Computed values

Crystal, Space group, System, Theory, Result
IrPt8 (001) surface, "I4/mmm, tetragonal", 5.8 Å film, r2SCAN meta-GGA, average nearest-neighbor distance ⟨dNN⟩ 2.713 angstrom; slab thickness between the outermost nuclei 3.808 angstrom; closest atom–atom distance 2.676 angstrom
Co2NiSn, P4/mmm, on the lattice of Co2NiGa, r2SCAN meta-GGA, average nearest-neighbor distance ⟨dNN⟩ 2.437 angstrom; Sn-site bond length averaged over the 12 nearest neighbours 2.530 angstrom